r²SCAN + spin-orbit coupling gives CdNa6F8 in Fm-3m a r2SCAN gap with the coupling of 5.48 eV. r2SCAN predicts that WTi2CaO8 in C2/m has a bulk over shear modulus of 1.48, a longitudinal sound speed of 5.79 km/s, a transverse sound speed of 3.45 km/s, a mean sound speed of 3.82 km/s, a Debye temperature of 497 K and a minimum lattice thermal conductivity of 1.3 W/(m K). r2SCAN predicts that the (20-1) surface of Pd2Pt2In in C2/c has a work function of 5.1 eV. r2SCAN gives ScCa4S5 in I4/mmm a unscreened plasma energy of free electrons of 2.33 eV, a least unscreened plasma energy over polarisations of 0.78 eV, a lowest plasmon of 1.20 eV, an interband onset of 3.61 eV, a width of clear window above plasmon of 2.41 eV and a sunlight absorbed by an opaque piece of 77 %. r2SCAN gives Ca4AuSn3 in Pmm2 a unscreened plasma energy of free electrons of 2.64 eV, a least unscreened plasma energy over polarisations of 1.41 eV, a lowest plasmon of 11.47 eV, a sunlight absorbed by an opaque piece of 54 %, a daylight through a 10 nm film of 32 % and a width of hyperbolic range of 0.00 eV. PET-OMAD-S (machine-learned potential) predicts that LuSi2TaO8 in I-4 has a bulk modulus of 215 GPa. r2SCAN gives Zr4FeRh in I422 an electrons per atom (filled shells, Zr 4d) of 3.1, a band centre from the Fermi level (filled shells, Zr 4d) of -1.57 eV, an electrons per atom (filled shells, Fe 3d) of 6.7, a band centre from the Fermi level (filled shells, Fe 3d) of -2.64 eV, an electrons per atom (filled shells, Rh 4d) of 8.3 and a band centre from the Fermi level (filled shells, Rh 4d) of -3.19 eV. PET-OMat-S (machine-learned potential) gives InWCa2O6 in Fm-3m (remark: without LO-TO splitting) a highest zone-center phonon of 898 cm⁻¹. r2SCAN gives Ag3TeSe in R32 a colour CIELAB (L*) of 65, a colour CIELAB (a*) of 5, a colour CIELAB (b*) of 9 and a colour CIELAB (C*) of 11. r2SCAN gives ScPt4 in Imma an interband ε2 (0.5 eV) of 65, an interband ε2 (0.75 eV) of 64, an interband ε2 (1 eV) of 50, an interband ε2 (1.25 eV) of 40, an interband ε2 (1.5 eV) of 36 and an interband ε2 (2 eV) of 28. r²SCAN+U predicts that FeRbTeO6 in P312 has an energy above hull of 69 meV/atom, a density of 4.29 g/cm³ and a formation energy with spin-orbit coupling of -1.299 eV/atom. r2SCAN gives TaZrGe2Sb2 in P4mm an electrons per atom (filled shells, Ge 4p) of 2.7, a band centre from the Fermi level (filled shells, Ge 4p) of -3.69 eV, an electrons per atom (filled shells, Sb 5s) of 1.6, a band centre from the Fermi level (filled shells, Sb 5s) of -9.63 eV, an electrons per atom (filled shells, Sb 5p) of 3.4 and a band centre from the Fermi level (filled shells, Sb 5p) of -3.27 eV. r2SCAN predicts that BaAlSi in P63/mmc (remark: metallic, and in good metals electrons carry most of the heat) has a bulk over shear modulus of 1.28, a longitudinal sound speed of 5.28 km/s, a transverse sound speed of 3.27 km/s, a mean sound speed of 3.60 km/s, a Debye temperature of 354 K and a minimum lattice thermal conductivity of 0.71 W/(m K). PBE0 predicts that CuDyGe in P6_3mc has a Debye temperature of 334 K. r²SCAN+U gives BaMn2(P2O7)2 in P-1 (remark: without LO-TO splitting) a highest zone-center phonon of 1254 cm⁻¹. HSE06 predicts that the InAgPtSc(110) surface in F-43m (7.0 Å film) (remark: doubtful: it includes the strain energy of another functional's geometry) has a surface energy of 1.1 J/m². r²SCAN+rVV10 gives monoclinic HfZrO4 (10-2) [ferroelectric hafnia (210)] grown on Ta2O5 (100) a work of separation of 2.10 J/m², a shortest distance across of 1.99 Å and an interface dipole of -1.72 eV. r²SCAN+rVV10 predicts that P42/mnm RuO2(110) on P63/mmc BN(0001) (remark: this method failed a lab check: work of separation) has a work of separation of 0.37 J/m². r2SCAN gives TaNb2AsSb2 in Imm2 a formation energy of -0.3 eV per atom. HSE06 predicts that the Sb_Si-H_i associate in zincblende Si0.5Ge0.5 (an ordered alloy) (remark: Sb_Si–H_i(0) can rearrange into a lower defect; Sb_Si–H_i can rearrange into a lower defect) has a net spin moment (charge 0) of 0 μB. PET-OMat-S (machine-learned potential) gives ordered Mg0.25Cd0.75Te in Pc a formation energy of -0.6 eV per atom. r2SCAN predicts that PaRb3O4 in Cmmm has an electron effective mass of 0.75 electron masses. r²SCAN+rVV10 gives Zn2CaSb2 in P-3m1 a quadrupole coupling size (Zn) of 2.89 MHz, a highest NQR line (Zn) of 0.866 MHz, a field gradient Vzz (Sb) of -2.79 ×10²¹ V/m², a field gradient's asymmetry (Sb) of 0.00, a quadrupole coupling size (Sb) of 36.6 MHz and a highest NQR line (Sb) of 11.0 MHz. r²SCAN + spin-orbit coupling gives ThSiS in I4/mmm (remark: The undoped crystal's own electrons and holes change the coefficient by 10 μV/K or more up to 10²¹ per cm³ at 300 K, up to 10²¹ at 600 K and up to 10²¹ at 900 K, and the second set's often at heavier doping and lower temperature too. Those values hang on the overlap, and on giving electrons and holes the same relaxation time. r2SCAN can close a real gap. HSE06 gives these bands no gap) a undoped conductivity over relaxation time (300 K) of 200 ×10¹⁸ per Ω m s, a undoped conductivity over relaxation time (600 K) of 210 ×10¹⁸ per Ω m s and a undoped conductivity over relaxation time (900 K) of 240 ×10¹⁸ per Ω m s.